First-principles data

CH₃O₇PrS (P4₃) was studied in r2SCAN+rVV10, where its bulk modulus B equals 46.0 GPa.
Within r2SCAN+rVV10, cubic Co(100) on an orthorhombic HfSi₂(010) substrate is found to have a separation work of 5.29 J m-2, a shortest film–substrate distance of 2.33 angstrom and a work function of Co minus that of HfSi₂ of -0.06 eV.
Co₃Ni₂Ir₂ (C2/m) was studied in r²SCAN, where its calculated electronic band gap Eg with SOC included equals 0.00 eV.
Within MACE-MPA-0 (machine-learned potential), Mg₅Cd₃ (Cmmm) (remark: without LO-TO splitting) is found to have a highest optical phonon frequency at Γ of 217 cm^-1.